Computed values

r2SCAN meta-GGA run on IrK4O5 (space group I4, no. 79) finished: total magnetic moment = 0.00 μB per formula unit
r2SCAN meta-GGA run on CaC6 (space group P63/mmc, no. 194) finished: total magnetic moment = 0.00 μB per formula unit
r2SCAN meta-GGA run on Ni3MgC (space group Pm-3m, no. 221) (remark: the magnetic order is undecided) finished: total magnetic moment = 0.54 μB/formula unit
r2SCAN meta-GGA run on ZnAuNb3 (space group P213, no. 198) finished: magnetic moment per formula unit = 0.00 μB